Simulation summary

| compound | space group | method | result | measured |
|---|---|---|---|---|
| T-La2CuO4 | I4/mmm | r²SCAN+U | shear modulus 68 GPa; Young's modulus 180 GPa | La2CuO4 (Cmce): shear modulus = 62.92 GPa (ceramic, corrected to zero porosity), Young's modulus = 161.1 GPa (ceramic, corrected to zero porosity) |
| K2SrTa2O7 | I4/mmm | r²SCAN | shear modulus 61.1 GPa; Young's modulus 155 GPa; Poisson ratio 0.27; density 6.16 g/cm³; hydrostatic bulk modulus 104 GPa; universal anisotropy index 1.9 | - |
| YAl3Cl12 | P3112 | r²SCAN+rVV10 | shear modulus 3 GPa; Young's modulus 8 GPa | - |
| ZnGeSe2 | R3m | r²SCAN+rVV10 | shear modulus 21.9 GPa; Young's modulus 57.1 GPa; Poisson ratio 0.30; density 5.20 g/cm³; hydrostatic bulk modulus 48.0 GPa; universal anisotropy index 0.17 | - |
| triclinic Mo₃BeSe₄ | #1 | r²SCAN | shear modulus 34.8 GPa; Young's modulus 87.8 GPa | - |
| tetragonal RhMgSr | #129 | r²SCAN | shear modulus 22.0 GPa; Young's modulus 56.3 GPa; Poisson ratio 0.28; density 4.97 g/cm³; hydrostatic bulk modulus 41.7 GPa; universal anisotropy index 0.82 | - |
| rhombohedral InFe₈Ti₃ | #160 | r²SCAN | shear modulus 85.3 GPa; Young's modulus 212 GPa; Poisson ratio 0.25; density 7.19 g/cm³; hydrostatic bulk modulus 139 GPa; universal anisotropy index 0.23 | - |
| orthorhombic ZnSc₂As | #38 | r²SCAN | shear modulus 59.2 GPa; Young's modulus 146 GPa; Poisson ratio 0.23; density 5.04 g/cm³; hydrostatic bulk modulus 91.8 GPa; universal anisotropy index 0.65 | - |
| monoclinic Sn₅Fe₂Hf₄ | #10 | r²SCAN | shear modulus 45.7 GPa; Young's modulus 119 GPa; Poisson ratio 0.30; density 10.6 g/cm³; hydrostatic bulk modulus 100 GPa; universal anisotropy index 0.15 | - |
| monoclinic FeCuPr₂O₆ | #14 | r²SCAN+U+rVV10 | shear modulus 81 GPa; Young's modulus 210 GPa | - |
| tetragonal Ba₂OTe | #129 | r²SCAN+rVV10 | shear modulus 18 GPa; Young's modulus 47 GPa | - |
| monoclinic FeMgGe₂O₆ | #15 | r²SCAN+U | shear modulus 64 GPa; Young's modulus 165 GPa | - |